{"formula": "SiGe2P4", "sg": "P21/m", "xc": "DFT-LDA", "cell volume [Å³]": 313.2, "number of atoms in the cell": 14}
{"formula": "In3Se2S", "sg": "Cm", "xc": "PBE+D3(BJ)", "cell volume (Z = 4) [Å³]": 672.5, "volume per atom [Å³]": 28.02}
{"formula": "CaAlO4B", "sg": "C2/c", "xc": "r²SCAN", "cell volume (Z = 8) [Å³]": 724.6}
{"formula": "C6H6AlIO2", "sg": "P-1", "xc": "r2SCAN+D3(BJ)", "remark": "doubtful: the cell isn't fully relaxed", "cell volume (32 atoms) [Å³]": 387.9, "volume per atom [Å³]": 12.12}
{"formula": "Al4Cu2NiRu", "sg": "Pmmm", "xc": "GGA-PBE", "cell volume (8 atoms) [Å³]": 105.0}
{"formula": "ZrHfLa2O7", "sg": "Cm", "xc": "GGA-PBEsol", "cell volume (Z = 2) [Å³]": 392.2}
{"formula": "LiGeSi2As3", "sg": "P6_3/m", "xc": "r2SCAN+rVV10", "cell volume (Z = 6) [Å³]": 1029}
{"formula": "Ti2Mo5S13", "sg": "R3", "xc": "r²SCAN", "cell volume (hexagonal axes) [Å³]": 2168, "number of atoms in the cell": 120}
{"formula": "Sr4Ir4AlGaSi2", "sg": "I4mm", "xc": "DFT-LDA", "cell volume [Å³]": 528.1, "number of formula units Z": 2, "volume per atom [Å³]": 22.00}
{"formula": "Zn4Hg2SSe5", "sg": "Cm", "xc": "HSE", "cell volume [Å³]": 588.9, "number of formula units Z": 2}
{"formula": "InNi2Mg2", "sg": "P4/mbm", "xc": "r²SCAN", "cell volume (10 atoms) [Å³]": 163.8}
{"formula": "Y4Ga2Sn3Ge", "sg": "Cm", "xc": "MACE-MPA-0 (machine-learned potential)", "cell volume [Å³]": 498.5, "number of formula units Z": 2}
{"formula": "Ag4Sr3Ba", "sg": "Pm", "xc": "r²SCAN", "cell volume [Å³]": 261.9, "number of formula units Z": 1}
{"formula": "Al2Sc6O", "sg": "Fm-3m", "xc": "PET-OMat-S (machine-learned potential)", "cell volume (Z = 4) [Å³]": 692.8}
{"formula": "ScMoN2", "sg": "P-1", "xc": "r²SCAN", "cell volume [Å³]": 167.8, "number of atoms in the cell": 16}
{"formula": "GaInAu2O4", "sg": "C2/m", "xc": "GGA-PBEsol", "cell volume [Å³]": 212.4, "number of formula units Z": 2, "volume per atom [Å³]": 13.28}